Simulation summary

- B2 GaNi: r²SCAN highest phonon energy 31 meV
- Mg2GeO4 (Fd-3m), electrons: PBEsol on HSE06 bands highest phonon energy 100 meV
- Heusler SnPd2Dy: r²SCAN highest phonon energy 19 meV
- InAu3Pd4 (I4/mmm, no. 139): r²SCAN highest phonon energy 23 meV
- Ga4Ba3Si2 (C2/m, no. 12): r²SCAN highest phonon energy 40 meV
- VTi2Si6 (C222, no. 21): r²SCAN highest phonon energy 55 meV
- TlPr (Pm-3m, no. 221): r²SCAN highest phonon energy 17 meV
- Zr10Ge7 (P-31m, no. 162): r²SCAN highest phonon energy 35 meV
- LaPdTl (P-62m): r²SCAN highest phonon energy 18 meV
- Al3Pt2 (P-3m1, no. 164): r²SCAN highest phonon energy 50 meV
- chalcopyrite ZnGeP2 (I-42d, no. 122), mobile holes (h⁺): PBEsol on HSE06 bands + SOC (remark: The power factor isn't converged with the carriers' mesh of wavevectors) highest phonon energy 49 meV
- Sn4Pt2Pd (R-3m, no. 166): PBEsol + SOC highest phonon energy 25 meV
- LiN (Immm, no. 71): r²SCAN highest phonon energy 190 meV
- Ta4NbW (P4/mmm): r²SCAN highest phonon energy 26 meV
- SnIrHo (P-62m, no. 189): r²SCAN highest phonon energy 24 meV
- Ti4ON3 (Pm-3m): r²SCAN highest phonon energy 73 meV
- Cu2Cd Laves phase (P63/mmc): r²SCAN highest phonon energy 35 meV
- YB (Cmcm, no. 63): r²SCAN highest phonon energy 120 meV
- A15 Nb3Pt (Pm-3n): PBEsol + SOC highest phonon energy 36 meV
- Co2NiS4 (Fd-3m, no. 227): r²SCAN highest phonon energy 51 meV
- wurtzite BeO, CB electrons: PBEsol on HSE06 bands highest phonon energy 137 meV
- Nb2SnC MAX phase (P63/mmc): r²SCAN highest phonon energy 77 meV